First-principles data

| crystal | space group | system | method | result |
|---|---|---|---|---|
| GaMgRhZn | No. 216 | - | HSE06 | frequency of the lowest Γ-point optical mode (negative values denote imaginary frequencies) 95.94 cm⁻¹ |
| AlPdSb | No. 216 | - | LDA | frequency of the lowest Γ-point optical mode (negative values denote imaginary frequencies) 169.3 cm⁻¹ |
| RhScZn4 | No. 216 | -1.2% uniaxial strain along [001] | GGA-PBEsol | frequency of the lowest Γ-point optical mode (negative values denote imaginary frequencies) 91.88 cm⁻¹ |
| Al3TiRh4 | P4/mmm | - | r²SCAN | frequency of the lowest Γ-point optical mode (negative values denote imaginary frequencies) 133.3 cm⁻¹ |
| Cd2PbS2Se | No. 1 | on the lattice of Cd2HgS2Se | PET-OMAD-S (machine-learned potential) | frequency of the lowest Γ-point optical mode (negative values denote imaginary frequencies) 31.49 cm⁻¹ |
| In6S2Se2Te5 | No. 12 | on the lattice of Sb6S2Se2Te5 | rVV10 | frequency of the lowest Γ-point optical mode (negative values denote imaginary frequencies) -63.30 cm⁻¹ |
| MgNb2S6 | No. 12 | on the lattice of MgV2S6 | GGA-PBEsol | frequency of the lowest Γ-point optical mode (negative values denote imaginary frequencies) 38.12 cm⁻¹; average high-frequency dielectric constant 10.06; n_∞ (orientational average) 3.172 |
| AgAuBa2O4 | No. 12 | +3.38% shear strain between [100] and [001] | PBE0+SOC | frequency of the lowest Γ-point optical mode (negative values denote imaginary frequencies) 45.78 cm⁻¹ |
| AuMoZr2 | No. 225 | +3% biaxial strain in the (001) plane | EAM (force field) | frequency of the lowest Γ-point optical mode (negative values denote imaginary frequencies) 97.64 cm⁻¹ |
| Cl6Cu2Sn | No. 146 | +3% biaxial strain in the (0001) plane, other dimensions held | rVV10 | frequency of the lowest Γ-point optical mode (negative values denote imaginary frequencies) 58.75 cm⁻¹ |
| Al2As2InN | No. 44 | -1.5% biaxial strain in the (100) plane | GGA-PBEsol | frequency of the lowest Γ-point optical mode (negative values denote imaginary frequencies) 90.86 cm⁻¹ |
| Ba2GeN4Si | No. 82 | - | GGA-PBEsol | frequency of the lowest Γ-point optical mode (negative values denote imaginary frequencies) 108.7 cm⁻¹; average high-frequency dielectric constant 6.282; n_∞ (orientational average) 2.506; n_e − n_o -0.120 |